When MoN$_{2}$Br$_{2}$ (C2/m) is calculated with rev-vdW-DF2, the volume of the unit cell (20 atoms) is 424.6 Å³ and the volume per atom is 21.23 Å³.
When Ni$_{2}$ZrAl (Fm-3m) is calculated with DFT-r2SCAN, the volume of the unit cell is 225.1 Å³ and the number of atoms in the cell is 16.
We ran SevenNet-l3i5 (machine-learned potential) on MgPt$_{5}$P (P4/mmm) and found that its volume of the unit cell (Z = 1) is 109.3 Å³.
We ran DFT-PBEsol on Ba2AuSb (Fm-3m) and found that its volume of the unit cell (16 atoms) is 532.8 Å³ and its volume per atom is 33.30 Å³.
When MnVF$_{4}$ (Cmmm) is calculated with DFT-PBE, the volume of the unit cell is 157.2 Å³ and the number of atoms in the cell is 12.
We ran r2SCAN+rVV10+SOC on Li$_{2}$HfI$_{6}$ (R-3) and found that its volume of the unit cell (hexagonal axes) is 913.3 Å³, its number of formula units Z is 3 and its volume per atom is 33.83 Å³.
When hcp Rh (P63/mmc) is calculated with SCAN+rVV10, the volume of the unit cell (2 atoms) is 27.07 Å³.
We ran DFT-r2SCAN on rock-salt holmium(III) nitride and found that its volume of the unit cell is 114.6 Å³ and its number of atoms in the cell is 8.
When MgZn2-type ZrRu$_{2}$ is calculated with DFT-PBEsol, the volume of the unit cell (Z = 4) is 192.5 Å³.
We ran PET-MAD-S 1.6 (machine-learned potential) on MgLi$_{2}$SiSe$_{4}$ (I-42m) and found that its volume of the unit cell is 374.0 Å³ and its number of atoms in the cell is 16.
We ran DFT-r2SCAN on AgSCN (silver sulfocyanide) (R3m) and found that its volume of the unit cell (hexagonal axes) is 272.5 Å³, its number of atoms in the cell is 12 and its volume per atom is 22.71 Å³.
We ran DFT-PBEsol on ScNbO$_{4}$ (scandium orthoniobate) (Cmmm) and found that its volume of the unit cell (Z = 2) is 141.3 Å³.
When Ca$_{5}$Pt$_{3}$ (I4/mcm) is calculated with r2SCAN+rVV10, the volume of the unit cell is 761.9 Å³ and the number of formula units Z is 4.
When LiNi2Ga3O8 (Cm) is calculated with PBE+U, the volume of the unit cell (28 atoms) is 290.1 Å³.
We ran DFT-r2SCAN on Ra2Mg (I4/mmm) and found that its volume of the unit cell (6 atoms) is 332.5 Å³.
When AgHg$_{2}$InS$_{4}$ (Cm) is calculated with r2SCAN+rVV10, the volume of the unit cell is 398.6 Å³ and the number of formula units Z is 2.
We ran DFT-r2SCAN on BaCuBi (P6$_{3}$/mmc) and found that its volume of the unit cell is 185.3 Å³ and its number of atoms in the cell is 6.
We ran DFT-r2SCAN on BaSm5Al3Si9ON20 (P1) and found that its volume of the unit cell (Z = 1) is 481.6 Å³.
We ran DFT-r2SCAN on VNi$_{5}$ (P-62m) and found that its volume of the unit cell is 64.19 Å³ and its number of formula units Z is 1.
When BaCd$_{2}$Ge$_{2}$ (Fmmm) is calculated with HISS, the volume of the unit cell (Z = 4) is 498.2 Å³.
We ran DFT-PBEsol on Al$_{3}$N$_{2}$As (I-4m2) and found that its volume of the unit cell is 164.2 Å³, its number of atoms in the cell is 12 and its volume per atom is 13.68 Å³.
When Mg$_{2}$SSe (P3m1) is calculated with DFT-PBE, the volume of the unit cell is 99.61 Å³ and the number of formula units Z is 1.
We ran DFT-r2SCAN on SrAgCu (I-4m2) and found that its volume of the unit cell is 295.8 Å³, its number of atoms in the cell is 12 and its volume per atom is 24.65 Å³.
When PdNiSb (F-43m) is calculated with MS2, the volume of the unit cell (12 atoms) is 200.1 Å³.
We ran DFT-r2SCAN on Y3Sn4 (Cmcm) and found that its volume of the unit cell is 768.0 Å³ and its number of formula units Z is 4.
We ran rev-vdW-DF2 on demicheleite-(I) (bismuth thioiodide) and found that its volume of the unit cell (12 atoms) is 368.4 Å³.
We ran r2SCAN+rVV10 on Sc$_{2}$BiSe (R-3m) and found that its volume of the unit cell (hexagonal axes, 12 atoms) is 279.0 Å³.
We ran DFT-r2SCAN on Sc$_{3}$Zr$_{2}$ (C2/c) and found that its volume of the unit cell is 480.2 Å³, its number of atoms in the cell is 20 and its volume per atom is 24.01 Å³.
When Cs$_{2}$SrSn$_{2}$Se$_{3}$S (Cm) is calculated with DFT-r2SCAN, the volume of the unit cell is 626.9 Å³ and the number of formula units Z is 2.
When CsTlPb$_{2}$F$_{6}$ (R3) is calculated with LAK, the volume of the unit cell (hexagonal axes) is 632.0 Å³, the number of atoms in the cell is 30 and the volume per atom is 21.07 Å³.
We ran DFT-PBEsol on B19 MoIr and found that its volume of the unit cell is 58.07 Å³ and its number of atoms in the cell is 4.
When orthorhombic dinickel germanide is calculated with DFT-r2SCAN, the volume of the unit cell is 138.7 Å³ and the number of atoms in the cell is 12.